Computed values

PBE gives BiScSb₂Se₂Te₄ (Pm) a unit-cell volume (Z = 1) of 333.8 Å³.
r²SCAN predicts that La2Pd6AlB (R-3m) has a unit-cell volume (hexagonal axes) of 554.7 Å³ and a number of atoms in the cell of 30.
r²SCAN gives CoRu₃Ni₄ (P4/mmm) (remark: doubtful: the cell isn't fully relaxed) a unit cell volume (8 atoms) of 94.37 Å³.
WC gives TiSiC2 (R3m) a unit cell volume (hexagonal axes, Z = 3) of 141.3 Å³.
r2SCAN+D3(BJ) gives InAl₂GaAsSb₃ (Pm) a cell volume of 227.9 Å³ and a number of atoms in the cell of 8.
PBEsol predicts that BaCo₂C₂ (I4/mmm) has a cell volume (Z = 2) of 129.7 Å³.
r²SCAN gives TiV2N3 (Immm) a unit cell volume of 110.3 Å³, a number of atoms in the cell of 12 and a volume per atom of 9.190 Å³.
HSE06+D3 gives Ge2H6O2Se (Cmcm) a cell volume V (Z = 4) of 630.6 Å³.
PBEsol predicts that ErMn₂Si₂ (I4/mmm) has a volume of the conventional unit cell of 149.8 Å³ and a number of formula units Z of 2.
r2SCAN+rVV10 gives Cs3Pb2Cl4F3 (Imm2) a unit cell volume (Z = 2) of 746.4 Å³.
r2SCAN+D3(BJ) gives Cd8S5Te3 (P3m1) a unit cell volume of 453.6 Å³ and a number of formula units Z of 1.
PBE predicts that As2O3 (P-421c) has a volume of the conventional unit cell (20 atoms) of 461.8 Å³ and a volume per atom of 23.09 Å³.
PBEsol gives Ba₄Sb₃AsO₁₄ (C2/m) a unit cell volume (44 atoms) of 629.3 Å³ and a volume per atom of 14.30 Å³.
PBE predicts that Na₂PtO₃ (C2/c) has a cell volume (24 atoms) of 277.0 Å³.
PET-OMat-S (machine-learned potential) predicts that MgIn3 (Fmmm) (remark: doubtful) has a cell volume (Z = 4) of 406.3 Å³.
r²SCAN predicts that Ge₃O₄ (Pbam) has a cell volume V (14 atoms) of 181.7 Å³ and a volume per atom of 12.98 Å³.
MACE-MPA-0 (machine-learned potential) predicts that HfCrC (Pnma) has a unit-cell volume (Z = 4) of 156.6 Å³.
HSE06 gives K2InCl3 (Immm) a volume of the unit cell of 390.9 Å³, a number of atoms in the cell of 12 and a volume per atom of 32.58 Å³.
PBEsol predicts that In₃PSb₂ (Imm2) has a conventional cell volume of 375.3 Å³ and a number of formula units Z of 2.
r²SCAN predicts that BaNdGaO4 (P212121) has a volume of the unit cell (28 atoms) of 414.4 Å³.
r2SCAN+D3(BJ) gives Al₃B₅N₅P₃ (P3m1) a volume of the conventional unit cell of 167.4 Å³ and a number of atoms in the cell of 16.
r²SCAN predicts that CsK3H4O4 (P1) has a cell volume of 181.6 Å³ and a number of formula units Z of 1.
r²SCAN predicts that AgTaS₃ (Cmcm) has a unit cell volume (20 atoms) of 372.4 Å³ and a volume per atom of 18.62 Å³.
r²SCAN predicts that CSi4 (C2/m) has a volume of the conventional unit cell (Z = 4) of 313.6 Å³.